Calculated properties

formula; symmetry; case; functional; remark; formation energy with Fermi level in mid gap [eV]
Ag2CuAsS4; I-4; S vacancy, in the growth that favours it most; r²SCAN with HSE06 band edges; further charges may be stable; 0.74
GaZn3AgS5; P1; Mg dopant on a Ga site, Wyckoff position 1a at (0.01, 0.19, 0.6), chemical potentials most favourable to the defect; r²SCAN with HSE06 band edges; further charges may be stable; 0.04
Mg5SeS4; I4/mmm; Mg vacancy, site 2a at 0 0 0, in the growth that favours it most; r²SCAN with HSE06 band edges; -; 0.40
PbB4O7; Pmn21; B-site vacancy, Wyckoff site 4b, x = 0.25, y = 0.82, z = 0.97, growth conditions minimizing the defect formation energy; r²SCAN with HSE06 band edges; further charges may be stable; 0.53
Ca4As3; Pbam; Sn on As's site, site 4f at 0 0.5 0.12, in the growth that favours it most; r²SCAN+rVV10 with HSE06 band edges; further charges may be stable; 0.38
MgCuP; Pnma; Ni on Mg's site, in the growth that favours it most; r²SCAN with HSE06 band edges; further charges may be stable; 1.24
TeSe; P1; N on Se's site, site 1a at 0.73 0.77 0.84, in the growth that favours it most; r²SCAN+rVV10 with HSE06 band edges; -; 3.39
AlAg2BS4; I-4; S on the Al site, in the growth regime where the defect forms most readily; r²SCAN with HSE06 band edges; -; 1.68